DFT results

formula & symmetry & theory & ε(0) \\
\hline
MgCrO4 & C2/m & r2SCAN & 7.4 \\